hexagonal CaIn2Sb2 (space group P6_3/mmc) was studied in r²SCAN+rVV10, where its shortest In–In distance equals 2.79 angstrom, its minimum In–Sb interatomic distance equals 2.87 angstrom and its minimum Ca–Sb interatomic distance equals 3.22 angstrom. Mg4NiZn3 (space group P4/mmm) was studied in DFT (r2SCAN), where its Ni 3d projected DOS at the Fermi level (states/eV per Ni atom) equals 0.59 and its Zn 3d projected DOS at the Fermi level (states/eV per Zn atom) equals 0.004. Within r²SCAN+rVV10 with HSE06 band edges, a N atom occupying a Se lattice site in cubic Hg3Se2Cl2 (space group I2_13) is found to have a zero-phonon line energy E_ZPL for capture of a hole by the defect with charge -1 of 1.58 eV, a dFC (hole capture, initial charge state -1) of 0.86 eV, a mean phonon energy Eph for capture of a hole by the -1 charge state of 20 meV, a lower bound on the Huang–Rhys factor S for hole capture in charge state -1 of 42.4, a classical hole capture barrier (q = -1) of 0.15 eV and an emission maximum assuming radiative hole capture by a center of charge -1 of 0.71 eV. rhombohedral CaTb3Y12N16 (space group R3m) was studied in DFT (r2SCAN), where its mean atomic volume equals 14.8 Å³/atom. Within DFT (r2SCAN), rhombohedral Cu4Al3 (space group R-3) is found to have a CIELAB lightness of 85, a CIELAB red-green coordinate a* of 0.00, a colour coordinate b* of -2 and a CIELAB chroma C* of 2. Within r²SCAN+rVV10, the tetragonal AgCd2AlTe4(101) surface (space group I-42m) (a half layer of Ag termination above Te, from the bulk band edges) is found to have a surface electron affinity (EA) of 4.01 eV. Within r²SCAN and r²SCAN+rVV10, orthorhombic NaLuCl4 (space group Pbcn) is found to have a static k value of 6.0. Within r²SCAN+SOC, tetragonal HfTi5Mn4 (space group P4/mmm) is found to have a magneto-crystalline anisotropy energy density K_MCA of -1.17 MJ/m³, an anisotropy energy E_ani of -0.27 meV per magnetic atom and a spin part of the magnetisation of 0.24 T. Electron carriers in monoclinic BeAs2 (space group P2_1/c) was studied in r²SCAN+SOC (remark: The undoped crystal's own electrons and holes change the coefficient by 10 μV/K or more up to 10¹⁸ per cm³ at 900 K, and the second set's often at heavier doping and lower temperature too. Those values hang on the gap, and on giving electrons and holes the same relaxation time. r2SCAN usually makes a gap too narrow. HSE06 gives these bands a gap of 1.40 eV), where its thermoelectric power (TEP) at 900 K with doping of 1e+18 per cubic centimetre equals -546 μV/K, its thermoelectric power (TEP) at 900 K with doping of 1e+19 per cubic centimetre equals -477 μV/K, its thermoelectric power (TEP) at 900 K with doping of 1e+20 per cubic centimetre equals -282 μV/K and its thermoelectric power (TEP) at 900 K with doping of 1e+21 per cubic centimetre equals -98 μV/K. Within DFT-PBEsol, tetragonal Ti4Fe3Rh (space group P4/mmm) is found to have a mean atomic volume of 12.9 Å³/atom. Ca2FeWO6 (space group P-1) was studied in r²SCAN+U, where its mean atomic spin moment of iron including its induced spin density equals 4 μ_B. Within DFT (r2SCAN), rhombohedral BaCa2Ag2Sn2 (space group R-3m) is found to have a 5p orbital population per Sn atom (occupied states) of 4.2 and a normalized first moment of the occupied Sn 5p projected density of states about EF of -1.66 eV. the hexagonal ZrCoSn(10-10) surface (space group P-62m) (a half layer of ZrCoSn termination above Sn) was studied in DFT (r2SCAN), where its surface energy σ equals 1.81 J m-2. Within vdW-DF-cx, orthorhombic Sr2OIBr (space group Ima2) (+1.5% biaxial strain in the (100) plane, other dimensions held) is found to have a strain energy of 2.735 meV/atom and a mean in-plane normal stress in the tension-positive convention of 0.937 GPa. Within DFT (r2SCAN), rhombohedral K2LiGa3F12 (space group R-3m) is found to have an Eg (r2SCAN, no SOC) of 6.36 eV. tetragonal LaFeB (space group P4/nmm) was studied in r²SCAN+rVV10, where its maximum ρλ over the transport axes equals 323 ×10⁻¹⁶ Ω m². Within PET-MAD-S 1.6 (machine-learned potential), hexagonal Ti2GaN (space group P6_3/mmc) (+0.8% uniaxial strain along [1-100]) is found to have a strain energy of 0.585 meV/atom and a uniaxial stress (tension positive) of 1.835 GPa. Within DFT (r2SCAN), orthorhombic AuAgSn4 (space group Imma) is found to have an average DOS within approximately ±0.4 eV of the Fermi level of 0.406 states/eV per atom. davemaoite (CaSiO3) (space group Pm-3m) was studied in DFT (LDA), where its E_form equals -3.34 eV/atom. In experiments on CaSiO3 (β (wollastonite), P-1), the formation enthalpy is -378.6 kcal/mol (298 K). Within r²SCAN+SOC, electron carriers in cubic Yb4Mg4Fe3H22 (space group P-43m) (remark: The undoped crystal's own electrons and holes change the coefficient by 10 μV/K or more up to 10²¹ per cm³ at 300 K, up to 10²¹ at 600 K and up to 10²¹ at 900 K, and the second set's often at heavier doping and lower temperature too. Those values hang on the gap, and on giving electrons and holes the same relaxation time. r2SCAN can close a real gap. HSE06 gives these bands a gap of 1.35 eV) is found to have a thermoelectric power (TEP) at 300 K with doping of 1e+18 per cubic centimetre of -102 μV/K, a thermoelectric power (TEP) at 300 K with doping of 1e+19 per cubic centimetre of -102 μV/K, a thermoelectric power (TEP) at 300 K with doping of 1e+20 per cubic centimetre of -100 μV/K and a thermoelectric power (TEP) at 300 K with doping of 1e+21 per cubic centimetre of -79 μV/K. rhombohedral NaPbF3 (space group R3c) was studied in DFT (r2SCAN), where its main component Vzz of the EFG tensor at F equals 4.41 ×10²¹ V/m² and its F-site field-gradient asymmetry parameter equals 0.43. Within r²SCAN+SOC, electrons in La3ZnAlS7 (space group P63) is found to have a thermoelectric power (TEP) at 300 K with doping of 1e+18 per cubic centimetre of -587 μV/K, a thermoelectric power (TEP) at 300 K with doping of 1e+19 per cubic centimetre of -389 μV/K and a thermoelectric power (TEP) at 300 K with doping of 1e+20 per cubic centimetre of -195 μV/K. tetragonal Pb2RuTaO6 (space group P4/mmm) (-2% biaxial strain in the (110) plane) was studied in PBEsol+DMFT, where its largest long-lived d-shell local moment in the paramagnetic state equals 0.540 μ_B, its max. instantaneous d moment equals 1.353 μ_B and its m*/m_band equals 1.808. Ru2MnSn (space group Fm-3m) was studied in DFT (r2SCAN), where its B0 equals 204 GPa. orthorhombic ZnInON (space group Pca2_1) (at 600 K) was studied in DFT (r2SCAN), where its a-axis lattice thermal conductivity equals 11 W/mK, its lattice thermal conductivity along the b axis equals 9.8 W/mK and its κ_lat (c axis) equals 12 W/mK. tetragonal GeO2 (110) with a Cu (110) overlayer was studied in r²SCAN+rVV10 with HSE06 band edges (remark: this method failed a lab check: a barrier's change between two metals on one substrate), where its electron barrier height equals 0.611 eV and its hole barrier height equals 3.14 eV. Pt (space group Fm-3m) was studied in DFT (r2SCAN), where its rms vibrational amplitude of platinum along a single axis at T = 0 K equals 0.030 angstrom. rhombohedral TaV2MoO6 (space group R3) was studied in r²SCAN+U, where its energy above the convex hull equals 69 meV/atom, its theoretical density equals 6.98 g/cm^3 and its heat of formation with spin-orbit effects included equals -2.497 eV/atom. Within DFT (r2SCAN), alpha-Pb3V2O8 is found to have a square of the largest thickness-shear coupling factor k of 14.7 %, a highest transverse thin-film piezoelectric coefficient e31,f of 0.95 C m⁻² and a maximum thin-film energy harvesting figure of merit of 3.0 GPa. Within hybrid DFT (HSE06), orthorhombic Cd3TeS2 (space group Fdd2) is found to have a high-frequency relative permittivity of 5.90, a refr. index of 2.43, a Δn of 0.011, a reflectivity below the band gap of 0.174 and an electronic polarizability of 24.7 Å³ per formula unit. Y2Co(SO4)2(TeO3)2 (space group P-1) was studied in r²SCAN+U shifted to the HSE06 gap, where its refractive index in the long-wavelength limit equals 1.82, its high-frequency relative permittivity equals 3.29, its index of refraction n for 589 nm light equals 1.84, its zero-frequency electronic birefringence Δn(0) equals 0.084, its birefringence at 589 nm equals 0.093 and its V-number equals 43. AgBSe2 (space group Cm) was studied in r²SCAN+rVV10 shifted to the HSE06 gap, where its calculated offset of the absorption onset above the band gap equals 0.01 eV, its optical absorption edge at 10 μm⁻¹ (direct transitions only) equals 3.03 eV, its 589 nm absorption coefficient due to k-conserving transitions equals 4.3 per μm and its limiting efficiency of a 0.5-micrometre-thick solar cell based on the direct absorption spectrum equals 24.9 %.